First-principles data

Sc2VMoO6 [No. 146]
functional: r2SCAN+U
calculated band gap: 1.68 eV

SrRh2B2N [No. 139], at p = 2.5 GPa
functional: optPBE-vdW
calculated band gap: 0.00 eV

MgTaPtAu [P4mm]
functional: r2SCAN+rVV10
calculated band gap: 0.00 eV

AgCuIn2S4 [No. 82], at p = 4 GPa
functional: PBEsol0
calculated band gap: 2.00 eV

Pd5Ag3 [Fmmm]
functional: r2SCAN meta-GGA
calculated band gap: 0.00 eV

TlF3 [No. 204]
functional: r2SCAN meta-GGA
calculated band gap: 2.20 eV

MnFe2Ga [Fm-3m], (110) surface, 7.9 Å film
functional: DFT-LDA
remark: not the ground state
calculated band gap: 0.00 eV

Ba2LaTaO6 [No. 12]
functional: r2SCAN meta-GGA
calculated band gap: 4.13 eV